Simulation summary

Within DFT (r2SCAN), NiFeTe3 (P-6c2) is found to have an energy above the ground-state hull of 114 meV/atom, a cohesive energy of the solid of 3.30 eV/atom, a DOS(EF) of 0.64 per eV per atom, a Sommerfeld parameter γ from the bare DOS at EF of 7.55 mJ/(mol K²), a D_calc of 7.47 g/cm³ and a formation energy with SOC of -0.073 eV/atom. CrPt3Cu2 (Cmmm) was studied in DFT (r2SCAN), where its energy above the ground-state hull equals 2 meV/atom, its cohesive energy of the solid equals 5.01 eV/atom, its DOS(EF) equals 0.65 per eV per atom, its Sommerfeld parameter γ from the bare DOS at EF equals 9.18 mJ/(mol K²), its D_calc equals 15.4 g/cm³ and its formation energy with SOC equals -0.271 eV/atom. La6PSe2S3 (C2/m) was studied in r2SCAN+rVV10, where its energy above the ground-state hull equals 10 meV/atom, its cohesive energy of the solid equals 5.95 eV/atom, its DOS(EF) equals 0.50 per eV per atom, its Sommerfeld parameter γ from the bare DOS at EF equals 14.0 mJ/(mol K²) and its D_calc equals 5.83 g/cm³. Mg2Ni2Al (Immm) was studied in DFT (r2SCAN), where its energy above the ground-state hull equals 90 meV/atom, its cohesive energy of the solid equals 3.54 eV/atom, its DOS(EF) equals 0.44 per eV per atom, its Sommerfeld parameter γ from the bare DOS at EF equals 5.15 mJ/(mol K²) and its D_calc equals 4.24 g/cm³. Y8Ge3Te4S (R-3m) was studied in r2SCAN+rVV10, where its energy above the ground-state hull equals 0.0 meV/atom, its cohesive energy of the solid equals 5.34 eV/atom, its DOS(EF) equals 0.27 per eV per atom, its Sommerfeld parameter γ from the bare DOS at EF equals 10.1 mJ/(mol K²), its D_calc equals 5.71 g/cm³ and its formation energy with SOC equals -1.583 eV/atom. Within DFT (r2SCAN), RhIrGe4 (C2/c) is found to have an energy above the ground-state hull of 73 meV/atom, a cohesive energy of the solid of 4.93 eV/atom, a DOS(EF) of 0.39 per eV per atom, a Sommerfeld parameter γ from the bare DOS at EF of 5.58 mJ/(mol K²), a D_calc of 9.46 g/cm³ and a formation energy with SOC of -0.242 eV/atom. Within DFT (r2SCAN), Hf4RhCu3 (Pmmm) is found to have an energy above the ground-state hull of 65 meV/atom, a cohesive energy of the solid of 5.63 eV/atom, a DOS(EF) of 0.84 per eV per atom, a Sommerfeld parameter γ from the bare DOS at EF of 15.84 mJ/(mol K²), a D_calc of 12.43 g/cm³ and a formation energy with SOC of -0.308 eV/atom. Within DFT (r2SCAN), La3Ni3Si7 (Amm2) is found to have an energy above the ground-state hull of 0.0 meV/atom, a cohesive energy of the solid of 5.27 eV/atom, a DOS(EF) of 0.29 per eV per atom, a Sommerfeld parameter γ from the bare DOS at EF of 9.0 mJ/(mol K²) and a D_calc of 5.75 g/cm³. Within r2SCAN+rVV10, La8AsP3S4 (R-3m) is found to have an energy above the ground-state hull of 3 meV/atom, a cohesive energy of the solid of 5.93 eV/atom, a DOS(EF) of 0.38 per eV per atom, a Sommerfeld parameter γ from the bare DOS at EF of 14.4 mJ/(mol K²) and a D_calc of 5.47 g/cm³. ordered Mg0.125Zn0.875 (Fm-3m) was studied in DFT (r2SCAN), where its energy above the ground-state hull equals 93 meV/atom, its cohesive energy of the solid equals 1.48 eV/atom, its DOS(EF) equals 0.29 per eV per atom, its Sommerfeld parameter γ from the bare DOS at EF equals 0.69 mJ/(mol K²) and its D_calc equals 6.65 g/cm³. SrAg2ZnAl (Imm2) was studied in DFT (r2SCAN), where its energy above the ground-state hull equals 72 meV/atom, its cohesive energy of the solid equals 2.73 eV/atom, its DOS(EF) equals 0.38 per eV per atom, its Sommerfeld parameter γ from the bare DOS at EF equals 4.45 mJ/(mol K²) and its D_calc equals 5.99 g/cm³. Within r2SCAN+rVV10, Sc4PBr6 (Pbam) is found to have an energy above the ground-state hull of 0.0 meV/atom, a cohesive energy of the solid of 4.51 eV/atom, a DOS(EF) of 0.23 per eV per atom, a Sommerfeld parameter γ from the bare DOS at EF of 6.1 mJ/(mol K²) and a D_calc of 3.78 g/cm³. La4Ir2In5 (P2/m) was studied in DFT (r2SCAN), where its energy above the ground-state hull equals 71 meV/atom, its cohesive energy of the solid equals 4.49 eV/atom, its DOS(EF) equals 0.59 per eV per atom, its Sommerfeld parameter γ from the bare DOS at EF equals 15.2 mJ/(mol K²), its D_calc equals 8.35 g/cm³ and its formation energy with SOC equals -0.662 eV/atom. Within r2SCAN+rVV10, MnRhAsO (P4/nmm) is found to have an energy above the ground-state hull of 125 meV/atom, a cohesive energy of the solid of 4.91 eV/atom, a DOS(EF) of 0.24 per eV per atom, a Sommerfeld parameter γ from the bare DOS at EF of 2.24 mJ/(mol K²) and a D_calc of 6.02 g/cm³. Sc8As3PS4 (R-3m) was studied in DFT (r2SCAN), where its energy above the ground-state hull equals 9 meV/atom, its cohesive energy of the solid equals 5.40 eV/atom, its DOS(EF) equals 0.36 per eV per atom, its Sommerfeld parameter γ from the bare DOS at EF equals 13.8 mJ/(mol K²) and its D_calc equals 4.08 g/cm³. W3Cr (Fm-3m) was studied in DFT (r2SCAN), where its energy above the ground-state hull equals 123 meV/atom, its cohesive energy of the solid equals 6.72 eV/atom, its DOS(EF) equals 0.33 per eV per atom, its Sommerfeld parameter γ from the bare DOS at EF equals 3.16 mJ/(mol K²), its D_calc equals 16.82 g/cm³ and its formation energy with SOC equals 0.134 eV/atom. Rh3Zn (C2/m) was studied in DFT (r2SCAN), where its energy above the ground-state hull equals 41 meV/atom, its cohesive energy of the solid equals 4.62 eV/atom, its DOS(EF) equals 1.01 per eV per atom, its Sommerfeld parameter γ from the bare DOS at EF equals 9.52 mJ/(mol K²) and its D_calc equals 11.39 g/cm³. Within DFT (r2SCAN), LaMg2Ir (Cmcm) is found to have an energy above the ground-state hull of 5 meV/atom, a cohesive energy of the solid of 4.12 eV/atom, a DOS(EF) of 0.70 per eV per atom, a Sommerfeld parameter γ from the bare DOS at EF of 6.60 mJ/(mol K²), a D_calc of 6.86 g/cm³ and a formation energy with SOC of -0.482 eV/atom. Within DFT (r2SCAN), WRhPd (Cmcm) is found to have an energy above the ground-state hull of 15 meV/atom, a cohesive energy of the solid of 5.99 eV/atom, a DOS(EF) of 0.59 per eV per atom, a Sommerfeld parameter γ from the bare DOS at EF of 4.20 mJ/(mol K²), a D_calc of 14.96 g/cm³ and a formation energy with SOC of -0.144 eV/atom. Within DFT (r2SCAN), TaNb2W (Fm-3m) is found to have an energy above the ground-state hull of 45 meV/atom, a cohesive energy of the solid of 7.21 eV/atom, a DOS(EF) of 1.01 per eV per atom, a Sommerfeld parameter γ from the bare DOS at EF of 9.52 mJ/(mol K²), a D_calc of 13.16 g/cm³ and a formation energy with SOC of -0.002 eV/atom. La2C2Bi (C2/c) was studied in DFT (r2SCAN), where its energy above the ground-state hull equals 93 meV/atom, its cohesive energy of the solid equals 5.70 eV/atom, its DOS(EF) equals 0.46 per eV per atom, its Sommerfeld parameter γ from the bare DOS at EF equals 5.40 mJ/(mol K²), its D_calc equals 6.78 g/cm³ and its formation energy with SOC equals -0.624 eV/atom. Within r2SCAN+rVV10, La2SnSb4 (P-4m2) is found to have an energy above the ground-state hull of 65 meV/atom, a cohesive energy of the solid of 4.13 eV/atom, a DOS(EF) of 0.31 per eV per atom, a Sommerfeld parameter γ from the bare DOS at EF of 5.11 mJ/(mol K²), a D_calc of 6.62 g/cm³ and a formation energy with SOC of -0.832 eV/atom. TaNb6Ru (I4/mmm) was studied in DFT (r2SCAN), where its energy above the ground-state hull equals 29 meV/atom, its cohesive energy of the solid equals 6.73 eV/atom, its DOS(EF) equals 0.80 per eV per atom, its Sommerfeld parameter γ from the bare DOS at EF equals 14.96 mJ/(mol K²), its D_calc equals 10.05 g/cm³ and its formation energy with SOC equals -0.127 eV/atom. CeEu2B2N4 (Immm) was studied in DFT (r2SCAN), where its energy above the ground-state hull equals 26 meV/atom, its cohesive energy of the solid equals 5.78 eV/atom, its DOS(EF) equals 0.80 per eV per atom, its Sommerfeld parameter γ from the bare DOS at EF equals 17.01 mJ/(mol K²) and its D_calc equals 7.35 g/cm³. Rb2Ce2TiS6 (C2/m) was studied in r2SCAN+rVV10, where its energy above the ground-state hull equals 85 meV/atom, its cohesive energy of the solid equals 4.96 eV/atom, its DOS(EF) equals 0.78 per eV per atom, its Sommerfeld parameter γ from the bare DOS at EF equals 20.1 mJ/(mol K²) and its D_calc equals 3.62 g/cm³. Within DFT (r2SCAN), NbVCrFe (F-43m) is found to have an energy above the ground-state hull of 124 meV/atom, a cohesive energy of the solid of 4.75 eV/atom, a DOS(EF) of 0.73 per eV per atom, a Sommerfeld parameter γ from the bare DOS at EF of 6.88 mJ/(mol K²) and a D_calc of 7.53 g/cm³. Au2GaBr6 (C2/c) was studied in r2SCAN+rVV10, where its energy above the ground-state hull equals 93 meV/atom, its cohesive energy of the solid equals 2.56 eV/atom, its DOS(EF) equals 0.21 per eV per atom, its Sommerfeld parameter γ from the bare DOS at EF equals 4.59 mJ/(mol K²), its D_calc equals 4.86 g/cm³ and its formation energy with SOC equals -0.375 eV/atom. Ca3Zn2Si4 (C2/m) was studied in DFT (r2SCAN), where its energy above the ground-state hull equals 6 meV/atom, its cohesive energy of the solid equals 3.61 eV/atom, its DOS(EF) equals 0.23 per eV per atom, its Sommerfeld parameter γ from the bare DOS at EF equals 4.95 mJ/(mol K²) and its D_calc equals 3.21 g/cm³. La2Ni4AuP3 (P-4m2) was studied in DFT (r2SCAN), where its energy above the ground-state hull equals 127 meV/atom, its cohesive energy of the solid equals 4.88 eV/atom, its DOS(EF) equals 0.52 per eV per atom, its Sommerfeld parameter γ from the bare DOS at EF equals 12.1 mJ/(mol K²), its D_calc equals 8.25 g/cm³ and its formation energy with SOC equals -0.876 eV/atom. Within DFT (r2SCAN), LaMnAl4 (Pmma) is found to have an energy above the ground-state hull of 63 meV/atom, a cohesive energy of the solid of 3.95 eV/atom, a DOS(EF) of 0.28 per eV per atom, a Sommerfeld parameter γ from the bare DOS at EF of 3.90 mJ/(mol K²) and a D_calc of 4.42 g/cm³. Sr6AlRu2O12 (C2/m) was studied in DFT (r2SCAN), where its energy above the ground-state hull equals 1 meV/atom, its cohesive energy of the solid equals 5.53 eV/atom, its DOS(EF) equals 0.28 per eV per atom, its Sommerfeld parameter γ from the bare DOS at EF equals 14.1 mJ/(mol K²) and its D_calc equals 5.59 g/cm³. Within DFT (r2SCAN), Y5Ni2 (C2/c) is found to have an energy above the ground-state hull of 6 meV/atom, a cohesive energy of the solid of 4.50 eV/atom, a DOS(EF) of 1.12 per eV per atom, a Sommerfeld parameter γ from the bare DOS at EF of 18.48 mJ/(mol K²) and a D_calc of 5.20 g/cm³.